DFT results

orthorhombic RuSbP [Pmn2$_{1}$], valence-band holes; r2SCAN + spin-orbit coupling (remark: The undoped crystal's own electrons and holes change the coefficient by 10 μV/K or more up to 10¹⁸ per cm³ at 300 K, up to 10²⁰ at 600 K and up to 10²⁰ at 900 K, and the second set's often at heavier doping and lower temperature too. Those values hang on the gap, and on giving electrons and holes the same relaxation time. r2SCAN usually makes a gap too narrow. HSE06 gives these bands a gap of 0.61 eV); maximum S²σ/τ at 300 K: 11 ×10¹⁰ W/(m K² s); maximum S²σ/τ at 600 K: 43 ×10¹⁰ W/(m K² s); maximum S²σ/τ at 900 K: 76 ×10¹⁰ W/(m K² s)